MgCdHgZnS4 (Pm) was studied in MACE-MPA-0 (machine-learned potential), where its volume of the unit cell equals 192.5 Å³ and its number of formula units Z equals 1.
Y2Cu3AuAl4 (P-4m2) was studied in r²SCAN, where its volume of the unit cell equals 176.3 Å³, its number of formula units Z equals 1 and its volume per atom equals 17.63 Å³.
Within PBEsol, Ba2TaSnO6 (P4/mmm) is found to have a unit cell volume of 144.2 Å³ and a number of atoms in the cell of 10.
Within rVV10, TaSn3S5Se3 (Pm) is found to have a conventional cell volume of 297.8 Å³ and a number of atoms in the cell of 12.
Within r2SCAN+rVV10, Li2PbCdTe4 (Pmn21) is found to have a cell volume of 531.4 Å³ and a number of atoms in the cell of 16.
alpha-YC2 was studied in r²SCAN, where its volume of the unit cell (Z = 2) equals 83.58 Å³ and its volume per atom equals 13.93 Å³.
CClF3 (Cmc21) was studied in BLYP+D3(BJ), where its cell volume equals 306.4 Å³, its number of formula units Z equals 4 and its volume per atom equals 15.32 Å³.
Within r²SCAN, CoNiIrGa (F-43m) is found to have a volume of the conventional unit cell of 199.7 Å³ and a number of atoms in the cell of 16.
Sc3Ti5N8 (R-3m) was studied in r²SCAN, where its cell volume (hexagonal axes, Z = 3) equals 487.1 Å³.
beta-NiZn (Pm-3m) was studied in PBE, where its conventional cell volume equals 24.01 Å³ and its number of formula units Z equals 1.
Sr5As3 (P63/mcm) was studied in r2SCAN+rVV10, where its unit cell volume equals 501.1 Å³ and its number of atoms in the cell equals 16.
SrCa2Au (Pnma) was studied in r²SCAN, where its cell volume (Z = 4) equals 571.3 Å³.
Li2AgAsSe2S2 (Fmm2) was studied in PET-MAD-S 1.6 (machine-learned potential), where its unit-cell volume (32 atoms) equals 717.1 Å³.
Within r²SCAN, NdYSc2O6 (P42/nmc) is found to have a unit cell volume of 507.6 Å³, a number of formula units Z of 4 and a volume per atom of 12.69 Å³.
Fe2Pd2Pt (P4/m) was studied in r²SCAN, where its unit cell volume equals 141.0 Å³, its number of formula units Z equals 2 and its volume per atom equals 14.10 Å³.
B3 BeS was studied in PBE, where its volume of the conventional unit cell (8 atoms) equals 115.9 Å³ and its volume per atom equals 14.49 Å³.